{"formula": "alpha-Ta2C", "xc": "r2SCAN, intrinsic part, bands filled at 300 K", "spin Hall conductivity σSH from the r2SCAN meta-GGA [ħ/e S/cm]": -1181, "unconventional spin Hall conductivity (r²SCAN, spin polarisation along the spin flow) [ħ/e S/cm]": 78}
{"formula": "HfTa4C3", "sg": "R-3m", "xc": "r2SCAN, intrinsic part, bands filled at 300 K", "spin Hall conductivity σSH from the r2SCAN meta-GGA [ħ/e S/cm]": -958, "unconventional spin Hall conductivity (r²SCAN, spin polarisation along the spin flow) [ħ/e S/cm]": 23}